Compound & Space group & Case & Theory & Remark & Result \\
\hline
KGa₃O₅ & #33 & - & r²SCAN & - & modulus of rigidity 33 GPa; modulus of elasticity 85 GPa \\
O-Si-N glass (36.4 at.% Si and 18.2 at.% N, balance O) & - & vacancy on the O site (VO) & HSE & this method failed its lab check in oxides; a learned potential made the glass; HSE06 spreads holes too much in silica & standard deviation of the thermodynamic transition level ε(+2/+1) with respect to the VBM, over sites 0.46 eV; standard deviation of the thermodynamic transition level ε(+1/0) with respect to the VBM, over sites 0.48 eV; standard deviation of the thermodynamic transition level ε(0/-1) with respect to the VBM, over sites 0.79 eV; standard deviation of the thermodynamic transition level ε(+2/0) with respect to the VBM, over sites 0.27 eV; standard deviation of the thermodynamic transition level ε(0/-2) with respect to the VBM, over sites 0.65 eV \\
Bi2MnTiO6 & R3 & - & r²SCAN+U & - & Weiss temperature -7.2 K \\
P4/mmm NbIr(100)/C2/c Y₂SiO₅(11-1) & - & - & r²SCAN+rVV10 & - & shortest nearest-neighbour distance across the interface 1.99 Å; interface dipole Δ 2.09 eV \\
Mg₃NiO₄ & #221 & - & r²SCAN+U & - & elastic constant C11 328 GPa; elastic constant C12 97.9 GPa; elastic constant C44 139 GPa \\
InSH & #187 & - & SG4 & - & V/N 14 Å³/atom \\
NbMnNi₆ & #123 & - & r²SCAN & - & net magnetization 0.6 μB/atom \\
AgCoTeO₆ & #9 & - & r²SCAN+U & - & modulus of rigidity 52.2 GPa; modulus of elasticity 136 GPa; Poisson's ratio ν 0.30; theoretical density 6.21 g/cm³; hydrostatic bulk modulus 103 GPa; Ranganathan–Ostoja-Starzewski anisotropy index 1.3 \\
CoSbP & P21/c & - & r²SCAN shifted to the HSE06 gap & - & n(589 nm) at 38° from the a axis 5.40; refractive index at 589 nm at 13° to the c axis 5.51; refractive index nb at 589 nm 5.81 \\
Hf₄Fe & #87 & - & GGA-PBEsol & - & lowest q = 0 optical phonon frequency ν_opt (minus sign if imaginary) 39.39 cm-1 \\
marcasite-type FeSe₂ & #58 & - & r²SCAN + SOC & The undoped crystal's own electrons and holes change the coefficient by 10 μV/K or more up to 10¹⁸ per cm³ at 600 K and up to 10¹⁹ at 900 K, and the second set's often at heavier doping and lower temperature too. Those values hang on the gap, and on giving electrons and holes the same relaxation time. r2SCAN usually makes a gap too narrow & intrinsic a-axis conductivity per unit relaxation time (σa/τ) at T = 600 K 0.0069 ×10¹⁸ per Ω m s; intrinsic a-axis conductivity per unit relaxation time (σa/τ) at T = 900 K 0.17 ×10¹⁸ per Ω m s; relaxation-time-normalized electrical conductivity of the undoped crystal parallel to the b axis at 600 K 0.0051 ×10¹⁸ per Ω m s; relaxation-time-normalized electrical conductivity of the undoped crystal parallel to the b axis at 900 K 0.14 ×10¹⁸ per Ω m s; intrinsic electrical conductivity in the c direction divided by the relaxation time at 600 K 0.0045 ×10¹⁸ per Ω m s; intrinsic electrical conductivity in the c direction divided by the relaxation time at 900 K 0.12 ×10¹⁸ per Ω m s \\
Cs₂MnV₂O₆Cl₂ & #35 & - & r²SCAN+U & - & formation energy -2.3 eV atom⁻¹ \\
RhO(OH) & #31 & - & r²SCAN & - & rhodium phonon band centre 255 cm-1; oxygen phonon band centre 539 cm-1; hydrogen phonon band centre 1514 cm-1 \\
MgTi₂Si₄O₁₂ & #1 & - & r²SCAN+U & - & shortest Si–O bond length 1.57 Å; shortest Ti–O bond length 1.87 Å; shortest Mg–O bond length 2.07 Å \\
LaPd2Au4 & I4/mmm & - & DFT-LDA & - & N(E) within ~0.2 eV of EF 0.401 states/eV per atom \\
monolayer BiOI/Sb(0001) interface & - & - & r²SCAN+rVV10 with HSE06 band edges & this method failed a lab check: a barrier's change between two contacts, against spectra & hole barrier height 2.312 eV \\
Ag₃PTe₄ & #31 & holes & HSE06 + SOC & - & thermoelectric power (TEP) at 300 K with doping of 1e+18 per cubic centimetre 352 μV K⁻¹; thermoelectric power (TEP) at 300 K with doping of 1e+19 per cubic centimetre 177 μV K⁻¹; thermoelectric power (TEP) at 300 K with doping of 1e+20 per cubic centimetre 59 μV K⁻¹; thermoelectric power (TEP) at 300 K with doping of 1e+21 per cubic centimetre 46 μV K⁻¹ \\
Ba₄Bi₂O & #11 & - & r²SCAN+rVV10 & - & elastic constant C44 17.1 GPa; elastic constant C55 17.4 GPa; elastic constant C66 10.8 GPa; elastic constant C15 -15.6 GPa; elastic constant C25 0.2 GPa; elastic constant C35 2.6 GPa \\
(Fe₀.₂₅In₀.₇₅)₂O₃ & #167 & random solid solution & HSE & - & calculated electronic band gap 3.0 eV \\
BiTeSe & #12 & - & HSE06 + SOC & - & zero-doping Seebeck coefficient at 300 K in the third most conductive principal direction 84 μV K⁻¹; zero-doping Seebeck coefficient at 600 K in the third most conductive principal direction 142 μV K⁻¹; zero-doping Seebeck coefficient at 900 K in the third most conductive principal direction 154 μV K⁻¹ \\
WMoSe2S2 & P-6m2 & - & r²SCAN+rVV10 & - & sulfur 3p occupation number per atom 4.3; mean energy of the filled sulfur 3p states measured from the valence band edge -4.13 eV \\
NaTlCuCl6 & C2 & - & HSE & - & calculated electronic band gap 3.0 eV \\
Fm-3m SrCl2(111) on F-43m SiC(110) & - & - & r²SCAN+rVV10 & - & work of separation 0.91 J/m^2; shortest nearest-neighbour distance across the interface 2.25 Å; interface dipole Δ -0.85 eV \\
MgCd2Cl6 & C2/m & sheet, 1 layer & HSEsol & - & surface electron affinity 3.4 eV \\